tetragonal AgMnLa₂C (space group P4/mmm) | DFT-r2SCAN | conventional cell volume (Z = 1): 113.2 Å³ | volume per atom: 22.65 Å³
Pd3Te2 (space group Cmcm) | r²SCAN+rVV10 | conventional cell volume (Z = 4): 390.6 Å³
tetragonal Al₄GaAgS₈ (space group P4̄2m) | DFT-HSE06 | conventional cell volume (14 atoms): 307.0 Å³ | volume per atom: 21.93 Å³
C12H10Cl2HgN2O4 (space group P-1) | r²SCAN+rVV10 | conventional cell volume (Z = 1): 336.7 Å³ | volume per atom: 10.86 Å³
cubic Li₂NaSb (space group Fm3̄m) | DFT-r2SCAN | conventional cell volume (Z = 4): 314.7 Å³ | volume per atom: 19.67 Å³
In4Ga3P5As2 (space group R3m) | DFT-r2SCAN | conventional cell volume (hexagonal axes, Z = 3): 825.2 Å³
tetragonal TlLiS (space group P4/nmm) | vdW-DF2 | conventional cell volume (Z = 2): 147.1 Å³
rhombohedral BiNaF₄ (space group R3̄m) | DFT-PBE | conventional cell volume (hexagonal axes): 282.4 Å³ | number of atoms in the cell: 18
body-centered tetragonal Ga | DFT (LDA) | conventional cell volume (2 atoms): 34.20 Å³
tetragonal V₂ZrCaO₈ (space group I4̄m2) | DFT-r2SCAN | conventional cell volume: 301.9 Å³ | number of atoms in the cell: 24 | volume per atom: 12.58 Å³
tetragonal AgPd₅P (space group P4/mmm) | DFT-r2SCAN | conventional cell volume: 106.9 Å³ | number of atoms in the cell: 7 | volume per atom: 15.27 Å³
CuHgTeBr (space group Pmma) | HSE06+D3 | conventional cell volume: 447.0 Å³ | number of formula units Z: 4
monoclinic Al₂Rb₂Se₃S (space group Pm) | PET-MAD-S 1.6 (machine-learned potential) | conventional cell volume: 278.2 Å³ | number of formula units Z: 1
rhombohedral NaPS₂ (space group R3m) | PET-OMAD-S (machine-learned potential) | conventional cell volume (hexagonal axes): 220.9 Å³ | number of formula units Z: 3
orthorhombic Ir₅Nb₂Ta₂ (space group Immm) | PET-OMat-S (machine-learned potential) | conventional cell volume: 290.2 Å³ | number of formula units Z: 2
tetragonal Ru₃Ta₂Zr (space group P4/mmm) | DFT-r2SCAN | conventional cell volume (6 atoms): 98.55 Å³ | volume per atom: 16.43 Å³